First-principles data

We ran r²SCAN+rVV10 on K₂PdH₄ (I4/mmm) and found that its total spin moment is 0.00 μB per formula unit.
We ran revPBE0 on Mn3ZnS2Te2 (Pm) and found that its net magnetic moment is 0.00 μB per formula unit.
When Tl₃Sr₂YO₈ (Pmc2₁) is calculated with r²SCAN, the magnetic moment is 0.00 μB per formula unit.
When Pt₂ZrAl (Fm3̄m) is calculated with r²SCAN, the total spin moment per formula unit is 0.00 μB.
We ran vdW-DF-cx on BiScO₃ (R3̄) and found that its magnetic moment is 0.00 μB per formula unit.
When CoF₂ (Fm3̄m) is calculated with r²SCAN+U, the magnetic moment is 0.00 μB/formula unit.
We ran r²SCAN+rVV10 on La₃SnO₆ (R3̄) and found that its total magnetic moment is 0.00 μB/formula unit.
We ran BEEF-vdW on Zr3MnO (Pm-3m) (remark: another spin order may be lower) and found that its total spin moment per formula unit is 2.77 μB.
When Ti₃CuAl₂ (P2/m) is calculated with GGA-PBE (remark: another spin order may be lower), the net magnetic moment is 0.63 μB per formula unit.
We ran r²SCAN on Sc₅As₄Te (R3̄m) and found that its magnetic moment is 0.00 μB per formula unit.
We ran r²SCAN on CrO (P4₂/mmc) (remark: not the ground state) and found that its magnetic moment is 3.40 μB per formula unit.
We ran r²SCAN on Re3Fe (Pm-3m) and found that its net moment is 1.70 μB/formula unit.
When K₃NaO (Pm3̄m) is calculated with r²SCAN, the magnetic moment is 0.00 μB per formula unit.
We ran GGA-PBEsol on Pr2V2O7 (Fd-3m) (remark: another spin order may be lower) and found that its total magnetic moment is 6.00 μB/formula unit.
We ran optB86b-vdW on RbReO₄ (I4̄2m) and found that its magnetic moment is 0.00 μB per formula unit.
When Tl4O3 (P21/m) is calculated with r²SCAN, the magnetic moment per formula unit is 0.00 μB.